First-principles data

| formula | symmetry | system | method | remark | surface energy [J/m2] | expt. |
|---|---|---|---|---|---|---|
| IrTbSi | Pnma, orthorhombic | (201) surface | DFT (r2SCAN) | - | 1.5 | - |
| Bi6Al2Ca5 | Pbam, orthorhombic | (120) surface, terminated by a half-occupied layer of Ca, with CaBi beneath | r2SCAN+rVV10 | - | 0.5 | - |
| BiGa8As7 | F-43m, cubic | (331) surface | DFT (r2SCAN) | - | 0.8 | - |
| body-centered cubic V | - | (111) surface, 12.0 Å film | hybrid DFT (HSE06) | doubtful: it includes the strain energy of another functional's geometry | 2.9 | V (bcc, Im-3m): mean surface energy 2.5 J/m² |
| Cr2V2SiB6 | Cmmm, orthorhombic | (010) surface, no spin | DFT (r2SCAN) | - | 1.9 | - |
| Pb6O10BN | Pmmn, orthorhombic | (010) surface, Pb-terminated, with Pb and 2 O beneath | r2SCAN+rVV10 | - | 0.6 | - |
| Cu3Ga3Al4 | Im-3m | (111) surface | DFT (r2SCAN) | - | 0.9 | - |
| Al3GeTe2 | P3m1, trigonal | (0001) surface | DFT (r2SCAN) | - | 0.0 | - |
| In2GeI8 | C2/m, monoclinic | (310) surface | r2SCAN+rVV10 | - | 0.1 | - |
| Mg12TeS11 | P21/m | (001) surface | DFT (r2SCAN) | - | 0.3 | - |
| Hg4Te3S | P-4m2, tetragonal | (114) surface | r2SCAN+rVV10 | - | 0.2 | - |
| Mg6TiO8 | Fm-3m | (211) surface | DFT (r2SCAN) | - | 2.0 | - |